First-principles data

Compound & Space group & Theory & Cell volume V (hexagonal axes) [Å³] & Number of formula units Z & Volume per atom [Å³] \\
\hline
PbZnSeTe & R3m, rhombohedral & r²SCAN & 404.2 & 3 & 33.69 \\